Simulation summary

Formula & Symmetry & System & Functional & Remark & Result \\
\hline
InAgTeSe & I2₁2₁2₁ & p-type conduction & r²SCAN + SOC & The undoped crystal's own electrons and holes change the coefficient by 10 μV/K or more up to 10¹⁸ per cm³ at 600 K and up to 10¹⁹ at 900 K, and the second set's often at heavier doping and lower temperature too. Those values, of which some even have their sign reversed, hang on the gap, and on giving electrons and holes the same relaxation time. r2SCAN usually makes a gap too narrow. HSE06 gives these bands a gap of 0.81 eV & Seebeck coefficient at 900 K and a carrier concentration of 1e+18 cm⁻³ -136 uV/K; Seebeck coefficient at 900 K and a carrier concentration of 1e+19 cm⁻³ 283 uV/K; Seebeck coefficient at 900 K and a carrier concentration of 1e+20 cm⁻³ 267 uV/K; Seebeck coefficient at 900 K and a carrier concentration of 1e+21 cm⁻³ 119 uV/K \\
Mo₂BaRb₂O₈ & R3̄m & conduction electrons & r²SCAN + SOC & - & Seebeck coefficient at 900 K and a carrier concentration of 1e+18 cm⁻³ -828 uV/K; Seebeck coefficient at 900 K and a carrier concentration of 1e+19 cm⁻³ -630 uV/K; Seebeck coefficient at 900 K and a carrier concentration of 1e+20 cm⁻³ -431 uV/K; Seebeck coefficient at 900 K and a carrier concentration of 1e+21 cm⁻³ -234 uV/K \\
MoMgBa₂O₆ & Fm3̄m & conduction electrons & r²SCAN + SOC & - & Seebeck coefficient at 900 K and a carrier concentration of 1e+18 cm⁻³ -765 uV/K; Seebeck coefficient at 900 K and a carrier concentration of 1e+19 cm⁻³ -566 uV/K; Seebeck coefficient at 900 K and a carrier concentration of 1e+20 cm⁻³ -369 uV/K; Seebeck coefficient at 900 K and a carrier concentration of 1e+21 cm⁻³ -178 uV/K \\
orthorhombic SiSe₂ & - & conduction electrons & HSE06 + SOC & - & Seebeck coefficient at 900 K and a carrier concentration of 1e+18 cm⁻³ -603 uV/K; Seebeck coefficient at 900 K and a carrier concentration of 1e+19 cm⁻³ -406 uV/K; Seebeck coefficient at 900 K and a carrier concentration of 1e+20 cm⁻³ -217 uV/K; Seebeck coefficient at 900 K and a carrier concentration of 1e+21 cm⁻³ -89 uV/K \\
ScSe2 & C2/m & electrons & HSE06 + SOC & - & Seebeck coefficient at 900 K and a carrier concentration of 1e+18 cm⁻³ -486 uV/K; Seebeck coefficient at 900 K and a carrier concentration of 1e+19 cm⁻³ -424 uV/K; Seebeck coefficient at 900 K and a carrier concentration of 1e+20 cm⁻³ -235 uV/K; Seebeck coefficient at 900 K and a carrier concentration of 1e+21 cm⁻³ -80 uV/K \\
SnSc₃B & Pm3̄m & conduction electrons & r²SCAN + SOC & The undoped crystal's own electrons and holes change the coefficient by 10 μV/K or more up to 10²¹ per cm³ at 300 K, up to 10²¹ at 600 K and up to 10²¹ at 900 K, and the second set's often at heavier doping and lower temperature too. Those values, of which some even have their sign reversed, hang on the overlap, and on giving electrons and holes the same relaxation time. r2SCAN can close a real gap. HSE06 gives these bands no gap & Seebeck coefficient at 900 K and a carrier concentration of 1e+18 cm⁻³ 35 uV/K; Seebeck coefficient at 900 K and a carrier concentration of 1e+19 cm⁻³ 34 uV/K; Seebeck coefficient at 900 K and a carrier concentration of 1e+20 cm⁻³ 31 uV/K; Seebeck coefficient at 900 K and a carrier concentration of 1e+21 cm⁻³ -8 uV/K \\
Nd₂O₂Se & P3̄m1 & conduction electrons & DFT-HSE06 & - & Seebeck coefficient at 900 K and a carrier concentration of 1e+18 cm⁻³ -634 uV/K; Seebeck coefficient at 900 K and a carrier concentration of 1e+19 cm⁻³ -436 uV/K; Seebeck coefficient at 900 K and a carrier concentration of 1e+20 cm⁻³ -244 uV/K; Seebeck coefficient at 900 K and a carrier concentration of 1e+21 cm⁻³ -95 uV/K \\
Ba2WS5 & I4mm & holes & r²SCAN + SOC & The undoped crystal's own electrons and holes change the coefficient by 10 μV/K or more up to 10¹⁸ per cm³ at 600 K and up to 10¹⁹ at 900 K, and the second set's often at heavier doping and lower temperature too. Those values hang on the gap, and on giving electrons and holes the same relaxation time. r2SCAN usually makes a gap too narrow. HSE06 gives these bands a gap of 1.20 eV & Seebeck coefficient at 900 K and a carrier concentration of 1e+18 cm⁻³ 108 uV/K; Seebeck coefficient at 900 K and a carrier concentration of 1e+19 cm⁻³ 411 uV/K; Seebeck coefficient at 900 K and a carrier concentration of 1e+20 cm⁻³ 284 uV/K; Seebeck coefficient at 900 K and a carrier concentration of 1e+21 cm⁻³ 132 uV/K \\
KSrCO₃F & P6̄m2 & conduction electrons & HSE06 + SOC & - & Seebeck coefficient at 900 K and a carrier concentration of 1e+18 cm⁻³ -573 uV/K; Seebeck coefficient at 900 K and a carrier concentration of 1e+19 cm⁻³ -375 uV/K; Seebeck coefficient at 900 K and a carrier concentration of 1e+20 cm⁻³ -188 uV/K \\
YCN₂F & P2₁/m & p-type conduction & r²SCAN + SOC & - & Seebeck coefficient at 900 K and a carrier concentration of 1e+18 cm⁻³ 754 uV/K; Seebeck coefficient at 900 K and a carrier concentration of 1e+19 cm⁻³ 556 uV/K; Seebeck coefficient at 900 K and a carrier concentration of 1e+20 cm⁻³ 360 uV/K; Seebeck coefficient at 900 K and a carrier concentration of 1e+21 cm⁻³ 183 uV/K \\
BiHSe₂O₆ & Cc & conduction electrons & HSE06 + SOC & - & Seebeck coefficient at 900 K and a carrier concentration of 1e+18 cm⁻³ -713 uV/K; Seebeck coefficient at 900 K and a carrier concentration of 1e+19 cm⁻³ -514 uV/K; Seebeck coefficient at 900 K and a carrier concentration of 1e+20 cm⁻³ -316 uV/K; Seebeck coefficient at 900 K and a carrier concentration of 1e+21 cm⁻³ -118 uV/K \\
La₄N₂Se₂S & C2/m & p-type conduction & HSE06 + SOC & - & Seebeck coefficient at 900 K and a carrier concentration of 1e+18 cm⁻³ 640 uV/K; Seebeck coefficient at 900 K and a carrier concentration of 1e+19 cm⁻³ 443 uV/K; Seebeck coefficient at 900 K and a carrier concentration of 1e+20 cm⁻³ 253 uV/K; Seebeck coefficient at 900 K and a carrier concentration of 1e+21 cm⁻³ 110 uV/K \\
La2SiO4(CO3) & P-1 & holes & HSE06 + SOC & - & Seebeck coefficient at 900 K and a carrier concentration of 1e+18 cm⁻³ 758 uV/K; Seebeck coefficient at 900 K and a carrier concentration of 1e+19 cm⁻³ 560 uV/K; Seebeck coefficient at 900 K and a carrier concentration of 1e+20 cm⁻³ 362 uV/K; Seebeck coefficient at 900 K and a carrier concentration of 1e+21 cm⁻³ 169 uV/K \\
ordered Sb₂Se₂.₂₅S₀.₇₅ & P1̄ & p-type conduction & r²SCAN + SOC & The undoped crystal's own electrons and holes change the coefficient by 10 μV/K or more up to 10¹⁸ per cm³ at 900 K, and the second set's often at heavier doping and lower temperature too. Those values hang on the gap, and on giving electrons and holes the same relaxation time. r2SCAN usually makes a gap too narrow. In the DFT code and without spin-orbit coupling, HSE06 gives these bands a gap of 1.48 eV & Seebeck coefficient at 900 K and a carrier concentration of 1e+18 cm⁻³ 458 uV/K; Seebeck coefficient at 900 K and a carrier concentration of 1e+19 cm⁻³ 510 uV/K; Seebeck coefficient at 900 K and a carrier concentration of 1e+20 cm⁻³ 316 uV/K; Seebeck coefficient at 900 K and a carrier concentration of 1e+21 cm⁻³ 128 uV/K \\
SrH2 & P63/mmc & holes & HSE06 + SOC & - & Seebeck coefficient at 900 K and a carrier concentration of 1e+18 cm⁻³ 548 uV/K; Seebeck coefficient at 900 K and a carrier concentration of 1e+19 cm⁻³ 351 uV/K; Seebeck coefficient at 900 K and a carrier concentration of 1e+20 cm⁻³ 163 uV/K \\
HfZnN₂ & I4̄2d & conduction electrons & HSE06 + SOC & - & Seebeck coefficient at 900 K and a carrier concentration of 1e+18 cm⁻³ -577 uV/K; Seebeck coefficient at 900 K and a carrier concentration of 1e+19 cm⁻³ -380 uV/K; Seebeck coefficient at 900 K and a carrier concentration of 1e+20 cm⁻³ -194 uV/K; Seebeck coefficient at 900 K and a carrier concentration of 1e+21 cm⁻³ -75 uV/K \\
Ti₂MgO₅ & Cmc2₁ & p-type conduction & r²SCAN + SOC & - & Seebeck coefficient at 900 K and a carrier concentration of 1e+18 cm⁻³ 843 uV/K; Seebeck coefficient at 900 K and a carrier concentration of 1e+19 cm⁻³ 645 uV/K; Seebeck coefficient at 900 K and a carrier concentration of 1e+20 cm⁻³ 447 uV/K; Seebeck coefficient at 900 K and a carrier concentration of 1e+21 cm⁻³ 253 uV/K \\
Be2(BO3)F & R-3c & electrons & r²SCAN + SOC & - & Seebeck coefficient at 900 K and a carrier concentration of 1e+18 cm⁻³ -575 uV/K; Seebeck coefficient at 900 K and a carrier concentration of 1e+19 cm⁻³ -377 uV/K; Seebeck coefficient at 900 K and a carrier concentration of 1e+20 cm⁻³ -189 uV/K \\
ordered ZnTe₀.₂Se₀.₈ & R3m & p-type conduction & r²SCAN + SOC & The undoped crystal's own electrons and holes change the coefficient by 10 μV/K or more up to 10¹⁸ per cm³ at 900 K, and the second set's often at heavier doping and lower temperature too. Those values hang on the gap, and on giving electrons and holes the same relaxation time. r2SCAN usually makes a gap too narrow. HSE06 gives these bands a gap of 1.17 eV & Seebeck coefficient at 900 K and a carrier concentration of 1e+18 cm⁻³ 395 uV/K; Seebeck coefficient at 900 K and a carrier concentration of 1e+19 cm⁻³ 301 uV/K; Seebeck coefficient at 900 K and a carrier concentration of 1e+20 cm⁻³ 119 uV/K \\
HfCaSiO₅ & C2/c & p-type conduction & r²SCAN + SOC & - & Seebeck coefficient at 900 K and a carrier concentration of 1e+18 cm⁻³ 804 uV/K; Seebeck coefficient at 900 K and a carrier concentration of 1e+19 cm⁻³ 606 uV/K; Seebeck coefficient at 900 K and a carrier concentration of 1e+20 cm⁻³ 407 uV/K; Seebeck coefficient at 900 K and a carrier concentration of 1e+21 cm⁻³ 210 uV/K \\
AgAsSe₂ & R3̄m & conduction electrons & HSE06 + SOC & - & Seebeck coefficient at 900 K and a carrier concentration of 1e+18 cm⁻³ -56 uV/K; Seebeck coefficient at 900 K and a carrier concentration of 1e+19 cm⁻³ -145 uV/K; Seebeck coefficient at 900 K and a carrier concentration of 1e+20 cm⁻³ -244 uV/K; Seebeck coefficient at 900 K and a carrier concentration of 1e+21 cm⁻³ -106 uV/K \\
In₂BaF₈ & C2/m & p-type conduction & HSE06 + SOC & The holes are so heavy that they may hop rather than move in bands, which the calculation assumes & Seebeck coefficient at 900 K and a carrier concentration of 1e+18 cm⁻³ 819 uV/K; Seebeck coefficient at 900 K and a carrier concentration of 1e+19 cm⁻³ 621 uV/K; Seebeck coefficient at 900 K and a carrier concentration of 1e+20 cm⁻³ 423 uV/K; Seebeck coefficient at 900 K and a carrier concentration of 1e+21 cm⁻³ 222 uV/K \\
ordered Hg₀.₅Zn₀.₅S & Cm & p-type conduction & HSE06 + SOC & - & Seebeck coefficient at 900 K and a carrier concentration of 1e+18 cm⁻³ 689 uV/K; Seebeck coefficient at 900 K and a carrier concentration of 1e+19 cm⁻³ 491 uV/K; Seebeck coefficient at 900 K and a carrier concentration of 1e+20 cm⁻³ 301 uV/K; Seebeck coefficient at 900 K and a carrier concentration of 1e+21 cm⁻³ 141 uV/K \\
Bi₂Ca₂Ba & P3̄m1 & p-type conduction & HSE06 + SOC & - & Seebeck coefficient at 900 K and a carrier concentration of 1e+18 cm⁻³ 649 uV/K; Seebeck coefficient at 900 K and a carrier concentration of 1e+19 cm⁻³ 486 uV/K; Seebeck coefficient at 900 K and a carrier concentration of 1e+20 cm⁻³ 298 uV/K; Seebeck coefficient at 900 K and a carrier concentration of 1e+21 cm⁻³ 142 uV/K \\